First-principles data

* Hg0.4375Cd0.5625Te/CdTe heterostructure (substrate: CdTe(001)): HSE06 + SOC CBM of CdTe relative to Hg0.4375Cd0.5625Te 0.526 eV, VBM of Hg0.4375Cd0.5625Te relative to CdTe 0.225 eV, calculated band gap Eg of Hg0.4375Cd0.5625Te 0.516 eV, calculated band gap Eg of CdTe 1.27 eV
* KTa0.25Sb0.75O3/LaAl0.5Sc0.5O3 on KTa0.25Sb0.75O3(001): a dielectric-dependent hybrid + SOC (remark: this method failed a lab check: barrier for electrons) CBM of LaAl0.5Sc0.5O3 relative to KTa0.25Sb0.75O3 3.759 eV
* InAs/In0.0625Al0.9375As0.625Sb0.375 heterostructure (substrate: InAs(001)): HSE06 + SOC CBM of In0.0625Al0.9375As0.625Sb0.375 relative to InAs 1.04 eV, VBM of InAs relative to In0.0625Al0.9375As0.625Sb0.375 -0.0379 eV, calculated band gap Eg of InAs 0.300 eV, calculated band gap Eg of In0.0625Al0.9375As0.625Sb0.375 1.30 eV
* Hg0.625Mg0.375Te/Cd0.9375Mg0.0625Te heterostructure (substrate: CdTe(001)): HSE06 + SOC CBM of Cd0.9375Mg0.0625Te relative to Hg0.625Mg0.375Te 0.454 eV, VBM of Hg0.625Mg0.375Te relative to Cd0.9375Mg0.0625Te 0.138 eV, calculated band gap Eg of Hg0.625Mg0.375Te 0.767 eV, calculated band gap Eg of Cd0.9375Mg0.0625Te 1.36 eV
* Ge0.9375Sn0.0625/Si0.59375Ge0.40625 on Si0.5Ge0.5(001): HSE06 + SOC CBM of Si0.59375Ge0.40625 relative to Ge0.9375Sn0.0625 -0.267 eV, VBM of Ge0.9375Sn0.0625 relative to Si0.59375Ge0.40625 0.712 eV, calculated band gap Eg of Ge0.9375Sn0.0625 0.479 eV, calculated band gap Eg of Si0.59375Ge0.40625 0.924 eV
* Cd0.8125Mg0.1875S0.9375Te0.0625/InP on InP(110): HSE06 + SOC (remark: this method failed a lab check: barrier for electrons) CBM of InP relative to Cd0.8125Mg0.1875S0.9375Te0.0625 0.033 eV
* AlAs0.6875Sb0.3125/Al0.6875Ga0.3125As heterostructure (substrate: GaAs0.75Sb0.25(001)): HSE06 + SOC CBM of Al0.6875Ga0.3125As relative to AlAs0.6875Sb0.3125 0.0323 eV, VBM of AlAs0.6875Sb0.3125 relative to Al0.6875Ga0.3125As 0.248 eV, calculated band gap Eg of AlAs0.6875Sb0.3125 1.51 eV, calculated band gap Eg of Al0.6875Ga0.3125As 1.79 eV
* In0.375Ga0.625As/In0.125Al0.3125Ga0.5625As0.5625Sb0.4375 heterostructure (substrate: In0.25Ga0.75As(001)): HSE06 + SOC CBM of In0.125Al0.3125Ga0.5625As0.5625Sb0.4375 relative to In0.375Ga0.625As 0.637 eV, VBM of In0.375Ga0.625As relative to In0.125Al0.3125Ga0.5625As0.5625Sb0.4375 -0.318 eV, calculated band gap Eg of In0.375Ga0.625As 0.770 eV, calculated band gap Eg of In0.125Al0.3125Ga0.5625As0.5625Sb0.4375 1.09 eV
* Zn0.75Cd0.25S0.625Te0.375/Cd0.5625Mg0.4375S heterostructure (substrate: Cd0.5625Mg0.4375S(001)): HSE06 + SOC CBM of Cd0.5625Mg0.4375S relative to Zn0.75Cd0.25S0.625Te0.375 -0.157 eV, VBM of Zn0.75Cd0.25S0.625Te0.375 relative to Cd0.5625Mg0.4375S 1.370 eV, calculated band gap Eg of Zn0.75Cd0.25S0.625Te0.375 1.780 eV, calculated band gap Eg of Cd0.5625Mg0.4375S 2.993 eV
* Al0.25Ga0.75N/GaN heterostructure (substrate: Al0.25Ga0.75N(0001)): HSE06 + SOC CBM of GaN relative to Al0.25Ga0.75N -0.284 eV, calculated band gap Eg of Al0.25Ga0.75N 3.77 eV, calculated band gap Eg of GaN 3.26 eV; vs measured: the interface of GaN with Al0.25Ga0.75N: conduction band offset 0.36 eV (in size)
* GaAs/Si0.125Ge0.875 heterostructure (substrate: Ge(110)): HSE06 + SOC (remark: this method failed a lab check: barrier for electrons) CBM of Si0.125Ge0.875 relative to GaAs -0.038 eV
* GaAs0.6875Sb0.3125/AlAs0.6875Sb0.3125 heterostructure (substrate: GaAs(001)): HSE06 + SOC CBM of AlAs0.6875Sb0.3125 relative to GaAs0.6875Sb0.3125 -0.0519 eV, VBM of GaAs0.6875Sb0.3125 relative to AlAs0.6875Sb0.3125 0.432 eV, calculated band gap Eg of GaAs0.6875Sb0.3125 0.909 eV, calculated band gap Eg of AlAs0.6875Sb0.3125 1.29 eV